DFT results

Crystal & Space group & Functional & Refractive index at 589 nm (at 22° from c) & Refractive index at 589 nm (at 43° from b) & Refractive index at 589 nm (at 34° from a) \\
\hline
O11 Ti6 & P-1, #2 & r²SCAN+U shifted to the HSE06 gap & 1.43 & 2.03 & 2.26 \\